DFT results

| formula | space group | theory | result |
|---|---|---|---|
| Ge₄V₃Y₂ | P2₁/c, no. 14 | r2SCAN meta-GGA | largest local spin moment inside an integration sphere 1.76 μ_B; altermagnetic stabilisation energy, min E_other − min E_AM -53 meV per magnetic atom |
| FeCuAl2 | P4/mmm | r2SCAN meta-GGA | largest local spin moment inside an integration sphere 1.30 μ_B |
| C₆H₁₄Mn₂N₂O₁₀P₂ | P2₁/c, no. 14 | r2SCAN+rVV10 | largest local spin moment inside an integration sphere 4.14 μ_B; altermagnetic stabilisation energy, min E_other − min E_AM -7.3 meV per magnetic atom |
| AuMnSe₂ | R3̄m, no. 166 | r2SCAN meta-GGA | largest local spin moment inside an integration sphere 3.95 μ_B |
| Mn₃Ti | Cm, no. 8 | r2SCAN meta-GGA | largest local spin moment inside an integration sphere 3.74 μ_B |
| AlCuFeTi | F4̄3m, no. 216 | r2SCAN meta-GGA | largest local spin moment inside an integration sphere 1.83 μ_B |
| MnIr3 | P63/mmc | r2SCAN meta-GGA | largest local spin moment inside an integration sphere 3.32 μ_B |
| Co₂GeMg | Fm3̄m, no. 225 | r2SCAN meta-GGA | largest local spin moment inside an integration sphere 0.89 μ_B |